With r2SCAN+rVV10, we obtain for the (010) facet of Ag1 Ga1 S1 Te1 [#9] (Ag termination above Te, from the bulk band edges) a CBM depth below vacuum of 4.3 eV.
With r²SCAN, we obtain for Ba1 N2 Sr1 Zn1 [#107] a F_vib(50 K) of 41 meV/atom, a F_vib(100 K) of 37 meV/atom, a F_vib(200 K) of 18 meV/atom, a F_vib(298 K) of -10 meV/atom, a F_vib(600 K) of -138 meV/atom and a F_vib(1000 K) of -365 meV/atom.
Calculations on Be2 Bi1 Br8 Cs1 [#148] with r2SCAN+rVV10 yield an energy above hull (E_hull) of 26 meV/atom, a cohesion energy of 3.10 eV atom⁻¹, a ρ of 4.59 g/cm^3 and a formation energy with SOC of -1.157 eV atom⁻¹.
Calculations on NpO2(CO3) [Imm2] with HSE06 yield a calculated band gap of 3.5 eV.